formula & symmetry & method & remark & result \\
\hline
NbV4W & F-43m & hybrid DFT (HSE06) & - & cell volume 344.5 Å³; number of atoms in the cell 24 \\
Ruddlesden–Popper Sr3Ti2O7 & I4/mmm & MACE-MPA-0+D3(BJ) (machine-learned potential) & - & unit cell volume (24 atoms) 311.8 Å³; volume per atom 12.99 Å³ \\
tetragonal Ca2ScPd3 intermetallic & P4/mmm & DFT (r2SCAN) & - & cell volume V (6 atoms) 121.6 Å³ \\
hexagonal ReB2 & P6_3/mmc & r²SCAN+rVV10 & - & unit cell volume 54.24 Å³; number of atoms in the cell 6 \\
orthorhombic BaNi2Ge2 (barium nickel germanide) & Pnma & r²SCAN+rVV10 & - & volume of the unit cell 402.8 Å³; number of atoms in the cell 20 \\
zinc blende HgSe & - & PBE+D3 & - & unit cell volume 235.1 Å³; number of atoms in the cell 8 \\
orthorhombic CoCuGe2 (cobalt copper germanide) & Pnnm & DFT-PBE & - & volume of the unit cell (8 atoms) 118.6 Å³; volume per atom 14.82 Å³ \\
hcp Cu & P63/mmc & GFN1-xTB (tight binding) & - & unit-cell volume 27.98 Å³; number of atoms in the cell 2 \\
AuBe5-type ZrCu5 & - & SCAN+rVV10 & - & unit cell volume 310.6 Å³; number of formula units Z 4 \\
cubic Bi3InO6 (bismuth indium oxide) & Ia-3 & DFT (r2SCAN) & - & volume of the unit cell 1302 Å³; number of formula units Z 8 \\
cubic YPt2Sn intermetallic & Fm-3m & DFT (LDA) & - & unit cell volume 296.4 Å³; number of formula units Z 4; volume per atom 18.53 Å³ \\
L11 PtPd & - & DFT (r2SCAN) & - & volume of the conventional unit cell (hexagonal axes) 90.66 Å³; number of formula units Z 3; volume per atom 15.11 Å³ \\
cubic Mn2FePb intermetallic & F-43m & r²SCAN+rVV10 & not the ground state & unit cell volume 257.8 Å³; number of formula units Z 4; volume per atom 16.11 Å³ \\
trigonal RbLiSiF6 & P312 & DFT (r2SCAN) & - & unit cell volume (Z = 1) 131.2 Å³ \\
tetragonal BaLu2PtO5 (barium lutetium platinum oxide) & P4/mbm & DFT (r2SCAN) & - & unit cell volume 242.5 Å³; number of atoms in the cell 18 \\
cubic AuAgZn2 intermetallic & Fm-3m & revTPSS & - & volume of the unit cell (Z = 4) 237.8 Å³; volume per atom 14.87 Å³ \\
Ta6AlSn & Pm-3 & DFT (r2SCAN) & - & unit cell volume 143.9 Å³; number of atoms in the cell 8 \\
cubic LiCaBi intermetallic & F-43m & DFT (r2SCAN) & - & unit cell volume 376.6 Å³; number of atoms in the cell 12 \\
ZrNb2CN2 & I4/mmm & hybrid DFT (HSE06) & - & cell volume (12 atoms) 134.6 Å³ \\
orthorhombic Ta4NiP2 (tantalum nickel phosphide) & Cmcm & DFT (r2SCAN) & - & unit-cell volume 418.9 Å³; number of formula units Z 4; volume per atom 14.96 Å³ \\
La4Zn2Mg & R-3m & PET-MAD-S 1.6 (machine-learned potential) & - & conventional cell volume (hexagonal axes, Z = 3) 599.7 Å³; volume per atom 28.56 Å³ \\
hexagonal GaV4N3 (gallium vanadium nitride) & P6_3/mmc & DFT (LDA) & - & unit-cell volume (16 atoms) 151.2 Å³; volume per atom 9.450 Å³ \\
trigonal NaInSnF6 (sodium indium tin fluoride) & P312 & WC & - & volume of the conventional unit cell (9 atoms) 161.5 Å³ \\
orthorhombic TaVO5 (tantalum vanadium oxide) & Pmn2_1 & DFT-PBE & - & cell volume (Z = 2) 186.6 Å³; volume per atom 13.33 Å³ \\